a Fm-3m YN (100)/Pm-3m PbTiO3 (100) stack was studied in r2SCAN+rVV10 with HSE06 band edges, where its E_v(YN) - E_v(PbTiO3) equals 0.98 eV and its E_c(YN) - E_c(PbTiO3) equals -0.67 eV.
P3121 GaPO4(0001) on P63/mmc WS2(0001) was studied in r2SCAN+rVV10 with HSE06 band edges, where its E_v(GaPO4) - E_v(WS2) equals -2.75 eV and its E_c(GaPO4) - E_c(WS2) equals 2.46 eV.